Calculated properties

| Formula | Symmetry | Functional | Result |
|---|---|---|---|
| Lu3Re5Si | #12 | r2SCAN | unit cell volume (36 atoms) 631.8 Å³; volume per atom 17.55 Å³ |
| BaAu2SnS4 | #20 | r²SCAN+rVV10 | volume of the conventional unit cell 807.7 Å³; number of formula units Z 4 |
| rutile osmium dioxide | - | revPBE | volume of the conventional unit cell (6 atoms) 66.06 Å³ |
| ZrNb3N5 | Cm | r2SCAN | cell volume V (Z = 2) 211.0 Å³; volume per atom 11.72 Å³ |
| Au2Ga2Sn | #164 | HSE06 | cell volume (Z = 1) 105.9 Å³ |
| AgMgInTe3 | Cm | r2SCAN | unit cell volume (Z = 2) 408.6 Å³ |
| Mo3CAs | #63 | MACE-MPA-0 (machine-learned potential) | unit cell volume (20 atoms) 263.3 Å³ |
| zinc blende magnesium selenide | #216 | PBEsol | cell volume V 209.2 Å³; number of formula units Z 4; volume per atom 26.15 Å³ |
| GaAl7P8 | #216 | r²SCAN+rVV10 | unit cell volume 1307 Å³; number of formula units Z 4; volume per atom 20.42 Å³ |
| Ga5InN6 | #8 | PBEsol | unit cell volume (24 atoms) 287.8 Å³ |
| AlB2N3 | #8 | PET-MAD-S 1.6 (machine-learned potential) | unit-cell volume (12 atoms) 103.0 Å³; volume per atom 8.581 Å³ |
| LiIrIn2 | #225 | PET-MAD-S 1.6 (machine-learned potential) | volume of the unit cell 271.6 Å³; number of atoms in the cell 16 |
| CsClF2 | #194 | PBEsol | volume of the unit cell (Z = 2) 235.4 Å³; volume per atom 29.42 Å³ |
| AlCu | #123 | revPBE+D3(BJ) | cell volume V (2 atoms) 25.16 Å³ |
| Ni2CuAl4 | #166 | r2SCAN | volume of the unit cell (hexagonal axes, 21 atoms) 279.1 Å³ |
| ScTiGe | P4/nmm | PBEsol | volume of the conventional unit cell (6 atoms) 107.9 Å³ |